[r2SCAN] HfNi12Ga3 (P4/mmm): 5d orbital population per Hf atom (occupied states) = 3.3, occupied Hf 5d band center relative to the Fermi level = -3.23 eV, 3d orbital population per Ni atom (occupied states) = 8.8, occupied Ni 3d band center relative to the Fermi level = -1.98 eV, 4s orbital population per Ga atom (occupied states) = 1.3, occupied Ga 4s band center relative to the Fermi level = -7.41 eV
[r2SCAN+U] Ba3PbFe2O9 (P-3m1): 5p orbital population per Ba atom (occupied states) = 5.9, occupied Ba 5p band center relative to the Fermi level = -10.29 eV, 6s orbital population per Pb atom (occupied states) = 0.8, occupied Pb 6s band center relative to the Fermi level = -7.70 eV, 6p orbital population per Pb atom (occupied states) = 0.9, occupied Pb 6p band center relative to the Fermi level = -4.03 eV
[r2SCAN] Gd3BiRu4O14 (R-3m): 5d orbital population per Gd atom (occupied states) = 1.1, centre of gravity of the occupied Gd 5d states with respect to the top of the valence band = -4.81 eV, 4f orbital population per Gd atom (occupied states) = 7.1, centre of gravity of the occupied Gd 4f states with respect to the top of the valence band = -4.14 eV, 6s orbital population per Bi atom (occupied states) = 1.8, centre of gravity of the occupied Bi 6s states with respect to the top of the valence band = -9.23 eV
[r2SCAN+rVV10] C9H12N2O (P21): 2p orbital population per C atom (occupied states) = 2.8, centre of gravity of the occupied C 2p states with respect to the top of the valence band = -5.28 eV, 1s orbital population per H atom (occupied states) = 0.6, centre of gravity of the occupied H 1s states with respect to the top of the valence band = -6.04 eV, 2p orbital population per O atom (occupied states) = 4.7, centre of gravity of the occupied O 2p states with respect to the top of the valence band = -3.48 eV
[r2SCAN] NiPdGe2 (Pmn21): 4p orbital population per Ge atom (occupied states) = 2.7, occupied Ge 4p band center relative to the Fermi level = -4.02 eV
[r2SCAN] La2Rh3AuGa4 (P-4m2): 5d orbital population per La atom (occupied states) = 2.0, occupied La 5d band center relative to the Fermi level = -2.68 eV, 4f orbital population per La atom (occupied states) = 0.2, occupied La 4f band center relative to the Fermi level = -1.82 eV, 4d orbital population per Rh atom (occupied states) = 8.4, occupied Rh 4d band center relative to the Fermi level = -2.45 eV
[r2SCAN+U] Na2Fe(PO4)F (Pbcn): 2p orbital population per F atom (occupied states) = 5.8, centre of gravity of the occupied F 2p states with respect to the top of the valence band = -5.06 eV
[r2SCAN+rVV10] Sn2GeS4 (P21/c): 5s orbital population per Sn atom (occupied states) = 1.9, centre of gravity of the occupied Sn 5s states with respect to the top of the valence band = -5.00 eV, 5p orbital population per Sn atom (occupied states) = 1.6, 4s orbital population per Ge atom (occupied states) = 1.2, centre of gravity of the occupied Ge 4s states with respect to the top of the valence band = -10.32 eV, 4p orbital population per Ge atom (occupied states) = 2.2
[r2SCAN] Ga4Sn (I4/mmm): 4s orbital population per Ga atom (occupied states) = 1.1, occupied Ga 4s band center relative to the Fermi level = -6.14 eV, 4p orbital population per Ga atom (occupied states) = 2.0, occupied Ga 4p band center relative to the Fermi level = -4.18 eV, 5s orbital population per Sn atom (occupied states) = 1.7, occupied Sn 5s band center relative to the Fermi level = -6.10 eV
[r2SCAN+rVV10] BaMgBi3 (Pbcm): 5p orbital population per Ba atom (occupied states) = 6.0, occupied Ba 5p band center relative to the Fermi level = -13.64 eV, 6s orbital population per Bi atom (occupied states) = 1.9, occupied Bi 6s band center relative to the Fermi level = -10.60 eV, 6p orbital population per Bi atom (occupied states) = 3.9, occupied Bi 6p band center relative to the Fermi level = -2.11 eV
[r2SCAN] YMgSi3 (Cmcm): 4d orbital population per Y atom (occupied states) = 2.3, occupied Y 4d band center relative to the Fermi level = -2.96 eV, 3p orbital population per Si atom (occupied states) = 3.1, occupied Si 3p band center relative to the Fermi level = -4.18 eV
[r2SCAN] SrZnF4 (I41/a): 3d orbital population per Zn atom (occupied states) = 9.9, centre of gravity of the occupied Zn 3d states with respect to the top of the valence band = -2.40 eV, 2p orbital population per F atom (occupied states) = 5.8, centre of gravity of the occupied F 2p states with respect to the top of the valence band = -1.65 eV
[r2SCAN] Eu2Zn2P3 (C2/m): 5d orbital population per Eu atom (occupied states) = 1.7, 4f orbital population per Eu atom (occupied states) = 6.9, occupied Eu 4f band center relative to the Fermi level = -0.43 eV, 3d orbital population per Zn atom (occupied states) = 10, occupied Zn 3d band center relative to the Fermi level = -8.17 eV, 3p orbital population per P atom (occupied states) = 4.1
[r2SCAN+rVV10] TlScGeI6 (P312): 4p orbital population per Ge atom (occupied states) = 1.9, 5p orbital population per I atom (occupied states) = 5.3, centre of gravity of the occupied I 5p states with respect to the top of the valence band = -1.88 eV
[r2SCAN+rVV10] C14H22Cu3O16S2 (P-1): 2p orbital population per O atom (occupied states) = 4.9, centre of gravity of the occupied O 2p states with respect to the top of the valence band = -4.52 eV, 3p orbital population per S atom (occupied states) = 1.4, centre of gravity of the occupied S 3p states with respect to the top of the valence band = -7.43 eV
[r2SCAN] Ca6CuZn (I4/mmm): 3d orbital population per Cu atom (occupied states) = 9.9, occupied Cu 3d band center relative to the Fermi level = -2.66 eV, 3d orbital population per Zn atom (occupied states) = 10, occupied Zn 3d band center relative to the Fermi level = -7.23 eV
[r2SCAN] La6Rh2C (P21/c): 5d orbital population per La atom (occupied states) = 2.1, occupied La 5d band center relative to the Fermi level = -1.69 eV, 4f orbital population per La atom (occupied states) = 0.2, occupied La 4f band center relative to the Fermi level = -1.68 eV, 4d orbital population per Rh atom (occupied states) = 8.3, occupied Rh 4d band center relative to the Fermi level = -2.55 eV
[r2SCAN] Au5Zn4 (P63/mcm): 5d orbital population per Au atom (occupied states) = 9.8, occupied Au 5d band center relative to the Fermi level = -4.94 eV, 3d orbital population per Zn atom (occupied states) = 10, occupied Zn 3d band center relative to the Fermi level = -7.81 eV
[r2SCAN] YTiIr2Al (I-4m2): 3p orbital population per Al atom (occupied states) = 2.2, occupied Al 3p band center relative to the Fermi level = -3.58 eV
[r2SCAN] SrAg (Pnma): 4d orbital population per Ag atom (occupied states) = 9.9, occupied Ag 4d band center relative to the Fermi level = -5.01 eV
[r2SCAN] AgBiP2O7 (P21/c): 4d orbital population per Ag atom (occupied states) = 9.9, centre of gravity of the occupied Ag 4d states with respect to the top of the valence band = -0.96 eV, 6s orbital population per Bi atom (occupied states) = 1.9, centre of gravity of the occupied Bi 6s states with respect to the top of the valence band = -8.75 eV, 6p orbital population per Bi atom (occupied states) = 1.2, centre of gravity of the occupied Bi 6p states with respect to the top of the valence band = -5.46 eV
[r2SCAN] Ca3Cu2Zn3 (Cmcm): 3d orbital population per Cu atom (occupied states) = 9.9, occupied Cu 3d band center relative to the Fermi level = -3.06 eV, 3d orbital population per Zn atom (occupied states) = 10, occupied Zn 3d band center relative to the Fermi level = -7.39 eV
[r2SCAN] Cu5O4(PO4)2 (P-1): 3d orbital population per Cu atom (occupied states) = 9.0, centre of gravity of the occupied Cu 3d states with respect to the top of the valence band = -2.99 eV, 3p orbital population per P atom (occupied states) = 1.0, centre of gravity of the occupied P 3p states with respect to the top of the valence band = -5.76 eV, 2p orbital population per O atom (occupied states) = 5.0, centre of gravity of the occupied O 2p states with respect to the top of the valence band = -3.51 eV
[r2SCAN] SrPd2Al9 (I41/amd): 4d orbital population per Pd atom (occupied states) = 9.3, occupied Pd 4d band center relative to the Fermi level = -4.64 eV, 3p orbital population per Al atom (occupied states) = 2.2, occupied Al 3p band center relative to the Fermi level = -4.12 eV
[r2SCAN] Mg2PdIn8 (P4/mmm): 4d orbital population per Pd atom (occupied states) = 9.3, occupied Pd 4d band center relative to the Fermi level = -3.55 eV, 5s orbital population per In atom (occupied states) = 1.2, occupied In 5s band center relative to the Fermi level = -5.21 eV, 5p orbital population per In atom (occupied states) = 2.1, occupied In 5p band center relative to the Fermi level = -3.48 eV
[r2SCAN+rVV10] CaSn5Se6 (C2/m): 5s orbital population per Sn atom (occupied states) = 1.9, centre of gravity of the occupied Sn 5s states with respect to the top of the valence band = -6.26 eV, 5p orbital population per Sn atom (occupied states) = 1.7, 4p orbital population per Se atom (occupied states) = 4.7, centre of gravity of the occupied Se 4p states with respect to the top of the valence band = -3.36 eV
[r2SCAN+rVV10] C11H9F3N4O7S (P-1): 2p orbital population per N atom (occupied states) = 2.4, centre of gravity of the occupied N 2p states with respect to the top of the valence band = -6.63 eV, 3p orbital population per S atom (occupied states) = 1.4, centre of gravity of the occupied S 3p states with respect to the top of the valence band = -5.74 eV, 2p orbital population per F atom (occupied states) = 5.1, centre of gravity of the occupied F 2p states with respect to the top of the valence band = -5.69 eV
[r2SCAN] Zr2RhGe2 (P4/mbm): 4d orbital population per Zr atom (occupied states) = 3.1, occupied Zr 4d band center relative to the Fermi level = -2.44 eV, 4d orbital population per Rh atom (occupied states) = 8.3, occupied Rh 4d band center relative to the Fermi level = -2.93 eV, 4s orbital population per Ge atom (occupied states) = 1.3, occupied Ge 4s band center relative to the Fermi level = -9.68 eV
[r2SCAN] TiFeAs (P-62m): 3d orbital population per Ti atom (occupied states) = 3.1, occupied Ti 3d band center relative to the Fermi level = -2.50 eV, 3d orbital population per Fe atom (occupied states) = 6.9, occupied Fe 3d band center relative to the Fermi level = -2.57 eV, 4s orbital population per As atom (occupied states) = 1.5, occupied As 4s band center relative to the Fermi level = -12.86 eV
[r2SCAN] Sr2NiSn6 (P-3m1): 3d orbital population per Ni atom (occupied states) = 9.0, occupied Ni 3d band center relative to the Fermi level = -1.98 eV, 5s orbital population per Sn atom (occupied states) = 1.6, occupied Sn 5s band center relative to the Fermi level = -7.14 eV, 5p orbital population per Sn atom (occupied states) = 2.8, occupied Sn 5p band center relative to the Fermi level = -2.90 eV
[r2SCAN] Ta3VIr4 (P2/m): 5d orbital population per Ta atom (occupied states) = 3.9, occupied Ta 5d band center relative to the Fermi level = -3.11 eV, 3d orbital population per V atom (occupied states) = 3.9, occupied V 3d band center relative to the Fermi level = -1.70 eV, 5d orbital population per Ir atom (occupied states) = 7.9, occupied Ir 5d band center relative to the Fermi level = -3.45 eV
[r2SCAN+rVV10] AuSnAsTe3 (P21/m): 5d orbital population per Au atom (occupied states) = 9.7, centre of gravity of the occupied Au 5d states with respect to the top of the valence band = -4.41 eV, 5s orbital population per Sn atom (occupied states) = 1.9, centre of gravity of the occupied Sn 5s states with respect to the top of the valence band = -6.25 eV, 5p orbital population per Sn atom (occupied states) = 2.0, centre of gravity of the occupied Sn 5p states with respect to the top of the valence band = -3.69 eV